ScFe2Co3 (P6/mmm) (double counting: fixed, kelvin: 600) was studied in PBEsol+DMFT at 600 K with a fixed double counting, where its spectral weight on magnetic ions normalised to the total at the poorer edge of the DMFT energy gap, assigned 0 if there is no gap or a broad band sets it equals 0.0 %.
Within DD-r2SCANH with spin-orbit coupling, H4 I3 In2 N1 (P3m1) is found to have a computed band gap of 2.72 eV.
In the lab, GeTe (R3m) at ambient pressure shows a bulk modulus of 49.9 GPa. Within DFT (PBEsol), alpha-GeTe (R3m) (2 GPa) is found to have an incompressibility of 56 GPa.
Within r2SCAN+rVV10, zinc-blende AlP (F-43m) is found to have a magnetization M of 0.00 Bohr magnetons per atom.